Formula, Space group, Theory, Remark, Onset of direct absorption at 1 per μm [eV], Theoretical onset above band gap [eV], Onset of direct absorption at 10 per μm [eV], Direct absorption at 589 nm [per μm], Efficiency of an ideal solar cell 0.5 μm thick by direct absorption [%]
B6 Na2 O11 Zn1, C2/c, r²SCAN shifted to the HSE06 gap, -, 7.09, 0.38, 8.05, 0.00, 0.0
MnSc2NpO8, Cmmm, r²SCAN shifted to the HSE06 gap, -, 3.14, 0.52, 3.73, 0.00, 3.1
In1 S3 Sc1, Cmc2_1, r²SCAN+rVV10 shifted to the HSE06 gap, -, 2.99, 0.32, 3.53, 0.00, 4.8
Cu4OF6, P1, r²SCAN shifted to the HSE06 gap, -, 4.14, 0.02, 4.46, 0.00, 0.0
C14H18O10S2, P-1, r²SCAN+rVV10 shifted to the HSE06 gap, -, 4.35, 0.07, 4.63, 0.00, 0.0
Mn3 O10 Si3, C2/c, r²SCAN+U shifted to the HSE06 gap, -, 3.13, 0.04, 3.22, 0.00, 2.6
C7 Cs3 Cu2 N7 S7 Sr1, I-42m, r²SCAN shifted to the HSE06 gap, -, 4.43, 0.01, 4.72, 0.00, 0.0
Ca1 Ge1 O5 Zr1, C2/c, r²SCAN shifted to the HSE06 gap, -, 5.94, 0.27, 6.58, 0.00, 0.0
Na3PdGa3O8, R-3m, r²SCAN shifted to the HSE06 gap, -, 4.14, 0.61, 4.61, 0.00, 0.0
Cl4 Gd1 H2 Nd1, P-6m2, r²SCAN+rVV10 shifted to the HSE06 gap, 4f levels left out, 5.26, 0.04, 5.75, 0.00, 0.0
C3H7N5O6, P-1, r²SCAN+rVV10 shifted to the HSE06 gap, -, 4.46, 0.03, 4.55, 0.00, 0.0
H1 O5 Rb5 Si1, C2/m, r²SCAN shifted to the HSE06 gap, -, 5.24, 0.95, 6.23, 0.00, 0.0
Cr2 La1 O8 Rb1, P4/nnc, r²SCAN shifted to the HSE06 gap, -, 3.95, 0.12, 4.14, 0.00, 0.1
Hf1 K3 S8 Tb3, R-3m, r²SCAN+rVV10 shifted to the HSE06 gap, 4f levels left out, 3.41, 0.58, 3.77, 0.00, 2.1
Bi2ZnZrO6, R3, r²SCAN shifted to the HSE06 gap with spin–orbit coupling, -, 3.95, 0.13, 3.99, 0.00, 0.0
Be2 F8 Hg1 Tl2, R-3m, r²SCAN+rVV10 shifted to the HSE06 gap, -, 3.94, 0.07, 5.06, 0.00, 0.1
Ba1 K2 N4 O8, C2/m, r²SCAN shifted to the HSE06 gap, -, 4.25, 0.10, 4.57, 0.00, 0.0
Br2 Ca2 S1, R-3m, r²SCAN+rVV10 shifted to the HSE06 gap, -, 5.37, 0.77, 5.39, 0.00, 0.0
Ag1 I3 Tl2, R-3, r²SCAN+rVV10 shifted to the HSE06 gap, -, 3.46, 0.38, 3.60, 0.00, 1.3
Be1 Cl2 H12 N4, Pna2_1, r²SCAN+rVV10 shifted to the HSE06 gap, -, 6.34, 0.02, 7.00, 0.00, 0.0
In2 K2 O6 Pb1, C2/m, r²SCAN shifted to the HSE06 gap, -, 3.56, 0.44, 4.04, 0.00, 1.2
S6 Tb3 Y1, R-3, r²SCAN+rVV10 shifted to the HSE06 gap, 4f levels left out, 3.72, 0.14, 4.00, 0.00, 0.6
Cs4RbK3Cl8, R-3m, r²SCAN+rVV10 shifted to the HSE06 gap, -, 6.34, 0.04, 6.91, 0.00, 0.0
ordered MgTe0.8S0.2, I-4m2, r²SCAN+rVV10 shifted to the HSE06 gap, -, 3.14, 0.08, 4.25, 0.00, 3.1